Ti₃Ni₄Ga₂ (P3̄m1) by r2SCAN meta-GGA => cell volume V (Z = 1) 115.6 Å³
Nb₂MoSe₆ (C2/m) by r2SCAN+D3(BJ) => cell volume V (18 atoms) 392.7 Å³
YLa (P3̄m1) by r2SCAN meta-GGA => cell volume V 143.0 Å³, number of atoms in the cell 4, volume per atom 35.74 Å³
Al₃B₅P₈ (P3m1) by PBE+D3(BJ) => cell volume V 246.5 Å³, number of atoms in the cell 16
In₂CS (P3m1) by DFT-LDA => cell volume V 80.13 Å³, number of formula units Z 1
Cu₂MgSiTe₄ (Pc) by r2SCAN+rVV10 => cell volume V 438.7 Å³, number of atoms in the cell 16
wurtzite MnSe by r2SCAN+rVV10 => cell volume V (4 atoms) 98.56 Å³
ordered Hg₀.₂Zn₀.₈Se₀.₈Te₀.₂ (Imm2) by Stillinger-Weber (force field) => cell volume V (20 atoms) 499.2 Å³
RuSi (Pnma) by r2SCAN meta-GGA => cell volume V 107.6 Å³, number of formula units Z 4
apatite-type Ca₅(PO₄)₃Br by r2SCAN meta-GGA => cell volume V (42 atoms) 557.3 Å³
B₂Sb₄N₃P₃ (P3m1) by rVV10 => cell volume V 218.1 Å³, number of formula units Z 1
Ca₂Ir₄ZnPb₃ (P4̄m2) by PET-OMAD-S (machine-learned potential) => cell volume V 209.5 Å³, number of atoms in the cell 10
Mg2TiGeO6 (R3) by SevenNet-l3i5+D3(BJ) (machine-learned potential) => cell volume V (hexagonal axes) 302.9 Å³, number of atoms in the cell 30
AgNCO (Cmcm) by HSE06+D3 => cell volume V 254.6 Å³, number of atoms in the cell 16
CdI2-type GeI₂ (P3̄m1) by r2SCAN+rVV10 => cell volume V 106.5 Å³, number of formula units Z 1
tetragonal Mn₃Ge by r2SCAN meta-GGA => cell volume V (8 atoms) 102.7 Å³